{"compound": "La2Zr2O7(110) grown on Mo(110)", "method": "r²SCAN+rVV10", "remark": "this method missed its lab check", "film's out-of-plane static permittivity": 28.2}